First-principles data

MgTaOs₂ in Fm3̄m, no. 225 by r2SCAN -> net moment per formula unit 0.00 μB
Mo₄Rh₈CoNi₃ in Cm, no. 8 by PBEsol -> net moment per formula unit 0.32 μB
SbTeSe in P1̄, no. 2 by r2SCAN+D4 -> net moment per formula unit 0.00 μB
KCuZnAs₄ in I4̄m2, no. 119 by r2SCAN+rVV10 -> net moment per formula unit 0.00 μB
K2PtI5 in P4/m by r2SCAN+rVV10 -> net moment per formula unit 0.00 μB
MnPS₃ (manganese phosphorus trisulfide) in C2/m, no. 12 by LAK (remark: in its own antiferromagnetic order) -> net moment per formula unit 0.00 μB
GdCo3 in C2/m by r2SCAN -> net moment per formula unit 3.07 μB
ScAl(BO3)2 in R-3 by r2SCAN -> net moment per formula unit 0.00 μB
SiAs₂ (silicon diarsenide) in P3̄m1, no. 164 by r2SCAN+rVV10 -> net moment per formula unit 0.00 μB
PbFCl-type yttrium fluorosulfide by r2SCAN -> net moment per formula unit 0.00 μB
Cs₂ZnSnSe₄ in I4̄2m, no. 121 by r2SCAN+rVV10 -> net moment per formula unit 0.00 μB
Te₃Se in C2, no. 5 by r2SCAN+rVV10 -> net moment per formula unit 0.00 μB
YSb₃Te₆ in P2₁/m, no. 11 by r2SCAN+D4 -> net moment per formula unit 0.00 μB
Co₂Pd₂Pt in I4mm, no. 107 by optPBE-vdW (remark: another spin order may be lower) -> net moment per formula unit 4.23 μB
Ca2ZnGe in P21/m by r2SCAN -> net moment per formula unit 0.00 μB
Ta₃Be₂ in P4/mbm, no. 127 by r2SCAN -> net moment per formula unit 0.00 μB
Cs₂LiYH₆ in Fm3̄m, no. 225 by r2SCAN -> net moment per formula unit 0.00 μB
PdScTe in Pnma, no. 62 by r2SCAN -> net moment per formula unit 0.00 μB
BaMg₂PdZn in P4/mmm, no. 123 by r2SCAN -> net moment per formula unit 0.37 μB
Zr2OsAl3 in P63/mmc by r2SCAN (remark: the magnetic order is undecided) -> net moment per formula unit 0.47 μB
Mo₃Te₅ in P6₃/mmc, no. 194 by r2SCAN+rVV10 -> net moment per formula unit 0.00 μB
Co₂GaTaS₆ in P3m1, no. 156 by r2SCAN+rVV10 (remark: the magnetic order is undecided) -> net moment per formula unit 0.5 μB
TcI₃ (technetium triiodide) in Pmmn, no. 59 by r2SCAN -> net moment per formula unit 0.00 μB
Hf₅Ti₂Sn₂N₆ in P6̄m2, no. 187 by r2SCAN -> net moment per formula unit 0.00 μB
BaOsH₈ in I4̄m2, no. 119 by r2SCAN -> net moment per formula unit 0.00 μB
LuSe₂ in P2₁/c, no. 14 by vdW-DF-cx -> net moment per formula unit 0.00 μB
Sb₄Se₅S in R3̄m, no. 166 by r2SCAN+rVV10 -> net moment per formula unit 0.00 μB
LiAl5O8 in P4332 by HSE06 -> net moment per formula unit 0.00 μB
In₂SiO₅ in Immm, no. 71 by r2SCAN -> net moment per formula unit 0.00 μB
ZrTc in Pm3̄m, no. 221 by r2SCAN -> net moment per formula unit 0.00 μB
RbAgMnSe2 in Cmme by r2SCAN+rVV10 -> net moment per formula unit 0.00 μB
Rb₄RhAsCl₁₂ in P4/mmm, no. 123 by r2SCAN+rVV10 -> net moment per formula unit 0.24 μB